Calculated properties

BiFeO (P2/c) / Meep, on r²SCAN+rVV10 / wire-grid extinction ratio at 365 nm: 16.7 dB / wire-grid transmittance at 365 nm: 62 %